PBEsol+U run on tetragonal GdVO4 (gadolinium vanadate) (P4/nbm, no. 125) (remark: other calculations of this phase find no net moment) finished: magnetic moment per formula unit = 7.00 μB
r2SCAN+rVV10 run on trigonal Cs2Sc4O7 (P-31m, no. 162) finished: net magnetic moment = 0.00 μB/formula unit